DFT-r2SCAN gives ZnAuPtPd (P4mm) a 11 component of the elastic stiffness tensor in Voigt notation of 234 GPa, a 12 component of the elastic stiffness tensor in Voigt notation of 136 GPa, a 13 component of the elastic stiffness tensor in Voigt notation of 172 GPa, a 33 component of the elastic stiffness tensor in Voigt notation of 203 GPa, a 44 component of the elastic stiffness tensor in Voigt notation of 74.3 GPa and a 66 component of the elastic stiffness tensor in Voigt notation of 53.3 GPa.
r2SCAN+rVV10 predicts that C5H6N2 (P2_12_12_1) has a 44 component of the elastic stiffness tensor in Voigt notation of 6.7 GPa, a 55 component of the elastic stiffness tensor in Voigt notation of 4.2 GPa and a 66 component of the elastic stiffness tensor in Voigt notation of 8.3 GPa.
DFT-r2SCAN predicts that AlGa2Zr (I-4m2) has a 11 component of the elastic stiffness tensor in Voigt notation of 198 GPa, a 12 component of the elastic stiffness tensor in Voigt notation of 105 GPa, a 13 component of the elastic stiffness tensor in Voigt notation of 45.1 GPa, a 33 component of the elastic stiffness tensor in Voigt notation of 212 GPa, a 44 component of the elastic stiffness tensor in Voigt notation of 89.3 GPa and a 66 component of the elastic stiffness tensor in Voigt notation of 133 GPa.
DFT-r2SCAN predicts that ZnRhY2 (P2_1/m) has a 11 component of the elastic stiffness tensor in Voigt notation of 104 GPa, a 12 component of the elastic stiffness tensor in Voigt notation of 73.7 GPa, a 13 component of the elastic stiffness tensor in Voigt notation of 55.0 GPa, a 22 component of the elastic stiffness tensor in Voigt notation of 106 GPa, a 23 component of the elastic stiffness tensor in Voigt notation of 74.7 GPa and a 33 component of the elastic stiffness tensor in Voigt notation of 97.6 GPa.
r2SCAN+rVV10 and r2SCAN gives Sr4GeTe5 (I4) a 16 component of the elastic stiffness tensor in Voigt notation of -12.6 GPa.
DFT-r2SCAN gives IrNiZr4 (I422) a 11 component of the elastic stiffness tensor in Voigt notation of 183 GPa, a 12 component of the elastic stiffness tensor in Voigt notation of 154 GPa, a 13 component of the elastic stiffness tensor in Voigt notation of 91.1 GPa, a 33 component of the elastic stiffness tensor in Voigt notation of 173 GPa, a 44 component of the elastic stiffness tensor in Voigt notation of 25.3 GPa and a 66 component of the elastic stiffness tensor in Voigt notation of 23.3 GPa.
r2SCAN+rVV10 predicts that CaHAsO4·2H2O (Cc) has a 46 component of the elastic stiffness tensor in Voigt notation of -2.1 GPa.
r2SCAN+rVV10 gives silicon disulfide (P2_1/c) a 44 component of the elastic stiffness tensor in Voigt notation of 19.6 GPa, a 55 component of the elastic stiffness tensor in Voigt notation of 3.9 GPa, a 66 component of the elastic stiffness tensor in Voigt notation of 10.5 GPa, a 15 component of the elastic stiffness tensor in Voigt notation of 2.5 GPa, a 25 component of the elastic stiffness tensor in Voigt notation of -1.6 GPa and a 35 component of the elastic stiffness tensor in Voigt notation of -6.6 GPa.
DFT-r2SCAN gives AlInCu2Se4 (I-42m) a 11 component of the elastic stiffness tensor in Voigt notation of 89.6 GPa, a 12 component of the elastic stiffness tensor in Voigt notation of 58.4 GPa, a 13 component of the elastic stiffness tensor in Voigt notation of 55.2 GPa, a 33 component of the elastic stiffness tensor in Voigt notation of 88.0 GPa, a 44 component of the elastic stiffness tensor in Voigt notation of 36.6 GPa and a 66 component of the elastic stiffness tensor in Voigt notation of 39.5 GPa.
DFT-r2SCAN gives PdAg5Au2 (Cm) a 46 component of the elastic stiffness tensor in Voigt notation of 0.3 GPa.
DFT-r2SCAN predicts that Ba2ErNbO6 (Fm-3m) has a 11 component of the elastic stiffness tensor in Voigt notation of 307 GPa, a 12 component of the elastic stiffness tensor in Voigt notation of 77.4 GPa and a 44 component of the elastic stiffness tensor in Voigt notation of 77.8 GPa.
DFT-r2SCAN predicts that AlCu3Ca4 (Pmm2) has a 44 component of the elastic stiffness tensor in Voigt notation of 20.2 GPa, a 55 component of the elastic stiffness tensor in Voigt notation of 24.6 GPa and a 66 component of the elastic stiffness tensor in Voigt notation of 24.5 GPa.